First-principles data

Q: What does HSE06 give for rubidium lithium silver fluoride (Rb2LiAg3F12) [R-3, no. 148]?
A: The calculated energy gap is 3.66 eV.